First-principles data

- Hf₃Ni₃Sb₄ (space group No. 220): DFT (r2SCAN) volume of the unit cell (40 atoms) 740.0 Å³, volume per atom 18.50 Å³
- TlGdCu₂F₈ (space group No. 97): DFT (r2SCAN) cell volume 352.1 Å³, number of atoms in the cell 24